First-principles data

Within SevenNet-l3i5 (machine-learned potential), Ca$_6$IrO in P-31m is found to have a cell volume V (8 atoms) of 263.6 Å³.